rhodium mercury antimonide (Rh3Hg2Sb) [P-3m1] by GGA-PBEsol -> lowest Γ-point phonon frequency excluding acoustic modes (imaginary reported as negative) 59.92 cm-1
CsPdO6Br [P312] by GGA-PBEsol -> lowest Γ-point phonon frequency excluding acoustic modes (imaginary reported as negative) 52.09 cm-1, relative permittivity εr (electronic contribution, averaged over directions) 4.988, directionally averaged long-wavelength refractive index 2.233
Sn4TiS4Se6 [P3m1], +2.25% biaxial strain in the (0001) plane, other dimensions held by r2SCAN+D3(BJ) -> lowest Γ-point phonon frequency excluding acoustic modes (imaginary reported as negative) 11.13 cm-1
magnesium aluminum nitride (Mg3AlN3) [P4/mmm] by HISS -> lowest Γ-point phonon frequency excluding acoustic modes (imaginary reported as negative) 130.2 cm-1
WPt2Ni intermetallic [I4/mmm], on the lattice of WRu2Ni by HSE -> lowest Γ-point phonon frequency excluding acoustic modes (imaginary reported as negative) 134.2 cm-1
BeCdGeTe4 [I-4] by HSE -> lowest Γ-point phonon frequency excluding acoustic modes (imaginary reported as negative) 53.90 cm-1
Fe3CoNi2 intermetallic [Pmmm] by PET-OMat-S (machine-learned potential) -> lowest Γ-point phonon frequency excluding acoustic modes (imaginary reported as negative) 80.04 cm-1
tantalum zirconium nitride (TaZrN2) [P-62m] by PET-OMAD-S (machine-learned potential) -> lowest Γ-point phonon frequency excluding acoustic modes (imaginary reported as negative) 134.2 cm-1
PbSTe [P63mc] by rVV10 -> lowest Γ-point phonon frequency excluding acoustic modes (imaginary reported as negative) -50.16 cm-1
AlB2As3 [P3m1] by PET-MAD-S 1.6 (machine-learned potential) -> lowest Γ-point phonon frequency excluding acoustic modes (imaginary reported as negative) 84.09 cm-1
Cu2Ga2SeTe3 [C2], -2.4% biaxial strain in the (001) plane by GGA-PBEsol -> lowest Γ-point phonon frequency excluding acoustic modes (imaginary reported as negative) 54.07 cm-1
VGeO4 [I-4] by GGA-PBEsol -> lowest Γ-point phonon frequency excluding acoustic modes (imaginary reported as negative) 119.5 cm-1